rhombohedral ordered Sr0.5Ca1.5Ge0.5Si0.5(0001) surface in #166 was studied in the study of adsorption in HSE06+D4 (starting from r2SCAN's structures), where its adsorption energy of O by HSE06+D4 equals -0.51 eV, its adsorption energy of S by HSE06+D4 equals -2.16 eV and its adsorption energy of O less that of S by HSE06+D4 equals 1.65 eV.
a (102)-oriented In$_{4}$As$_{3}$P surface in I-42m was studied in the study of adsorption in HSE06+D4 (starting from r2SCAN+rVV10's structures), where its adsorption energy of O by HSE06+D4 equals 0.97 eV, its adsorption energy of S by HSE06+D4 equals 0.12 eV and its adsorption energy of O less that of S by HSE06+D4 equals 0.854 eV.